Computed values

Q: What does r²SCAN give for La4RuIr (C2/c)?
A: The unit cell volume (24 atoms) is 750.7 Å³.